Computed values

Within r2SCAN with HSE06 band edges, a phosphorus antisite on the aluminum site in tetragonal ordered Ga₀.₇₅Al₀.₂₅P [I-42m] (under the most favorable growth conditions for the defect) is found to have a formation energy with Fermi level in mid gap of 1.82 eV.
LaPdAuSn [P-6m2] was studied in r2SCAN meta-GGA, where its states at the Fermi level per eV per atom of its element (La 5d) equals 0.62, its states at the Fermi level per eV per atom of its element (La 4f) equals 0.084, its states at the Fermi level per eV per atom of its element (Pd 4d) equals 0.26, its states at the Fermi level per eV per atom of its element (Au 5d) equals 0.10, its states at the Fermi level per eV per atom of its element (Sn 5s) equals 0.041 and its states at the Fermi level per eV per atom of its element (Sn 5p) equals 0.70.
Within r2SCAN+rVV10, tetragonal HgCs₂Br₂F₂ [I4/mmm] is found to have a nearest neighbours (Hg–F) of 2.48 Å, a nearest neighbours (Hg–Br) of 2.61 Å and a nearest neighbours (Cs–F) of 3.10 Å.
Within r2SCAN+rVV10, a Sr(10-11)/Ru(10-10) junction is found to have a work of separation of 2.58 J/m², a shortest distance across of 3.02 Å and a contact potential of -2.27 eV.
Within r2SCAN+rVV10, monoclinic Ca₂AsBr [C2/c] is found to have an electron density of states mass of 1.0 m_e, an effective density of conduction states at 300 K of 2.6e+19 per cm³, a distance to the next conduction band of 0.00 eV, a hole mass of 0.90 m_e, a hole density of states mass of 0.98 m_e and an effective density of valence states at 300 K of 2.4e+19 per cm³.
trigonal AgYTe₂ [P3m1] was studied in r2SCAN+rVV10, where its shear modulus equals 13 GPa and its Young's modulus equals 35 GPa.
Within HSE06+D3, HP1-SiS₂ [P2₁/c] (uniaxially strained by -2.4% along [001]) is found to have a lattice constant a of 6.281 Å, a lattice constant b of 8.047 Å, a lattice constant c of 5.724 Å, a density of 2.157 g/cm³, a mean distance to the nearest neighbour of 2.121 Å and a shortest distance from Si to its first shell of neighbours of 2.118 Å. As measured, unstrained SiS2 (Ibam) has a density of 2020 kg/m³ (298 K).
Within r2SCAN with spin–orbit coupling, Ag2HgSiTeS3 [Cm] (remark: The undoped crystal's own electrons and holes change the coefficient by 10 μV/K or more up to 10¹⁸ per cm³ at 600 K and up to 10¹⁹ at 900 K, and the second set's often at heavier doping and lower temperature too. Those values, of which some even have their sign reversed, hang on the gap, and on giving electrons and holes the same relaxation time. r2SCAN usually makes a gap too narrow. HSE06 gives these bands a gap of 1.09 eV) is found to have a undoped conductivity over relaxation time (300 K) of 3.7e-05 ×10¹⁸ per Ω m s, a undoped conductivity over relaxation time (600 K) of 0.023 ×10¹⁸ per Ω m s and a undoped conductivity over relaxation time (900 K) of 0.24 ×10¹⁸ per Ω m s.
monoclinic Ag₇Cu₂ [C2/m] was studied in r2SCAN meta-GGA, where its mean Bader charge (Cu) equals 0.08 e and its mean Bader charge (Ag) equals -0.02 e.
Within r2SCAN meta-GGA, monoclinic RhSr₂SbO₆ [P2₁/c] is found to have an elastic constant (C44) of 76.0 GPa, an elastic constant (C55) of 71.6 GPa, an elastic constant (C66) of 82.0 GPa, an elastic constant (C15) of -3.2 GPa, an elastic constant (C25) of -6.6 GPa and an elastic constant (C35) of 11.1 GPa.
cubic Cu₂ScMg [Fm-3m] (+2% isotropic strain within the (111) plane) was studied in SevenNet-l3i5 (machine-learned potential), where its lowest optical phonon at the zone centre (negative if imaginary) equals 103.5 cm⁻¹.
rhombohedral VFeF₆ [R-3] (at 300 kelvin) was studied in r2SCAN+U, where its median free path (heat carriers) equals 15 nm, its median speed (heat carriers) equals 3.2 km/s and its median lifetime (heat carriers) equals 4.7 ps.
AgP2Se6 [C2/c] was studied in r2SCAN+rVV10, where its plasma frequency equals 1.09 eV, its rms Fermi velocity equals 1.88 ×10⁵ m/s, its resistivity times mean free path equals 83.8 ×10⁻¹⁶ Ω m², its lowest plasma frequency equals 0.79 eV, its highest plasma frequency equals 1.45 eV and its resistivity times mean free path along best axis equals 50.7 ×10⁻¹⁶ Ω m².
orthorhombic Nb₂PbF₁₁ [Ibam] was studied in r2SCAN meta-GGA, where its field gradient Vzz (Pb) equals 2.32 ×10²¹ V/m², its field gradient's asymmetry (Pb) equals 0.96, its field gradient Vzz (Nb) equals -8.69 ×10²¹ V/m², its field gradient's asymmetry (Nb) equals 0.88, its quadrupole coupling size (Nb) equals 67.2 MHz and its highest NQR line (Nb) equals 10.5 MHz.
orthorhombic CoPuGeH₂ [Cmcm] was studied in HSE06 hybrid DFT, where its computed band gap equals 0.00 eV.
Within r2SCAN meta-GGA, a neutral calcium-site vacancy in orthorhombic Al₂Ca₃Ge₂ [Immm] (4j site at (0.5, 0, 0.19), Ca-rich conditions) is found to have a formation energy of 2.31 eV.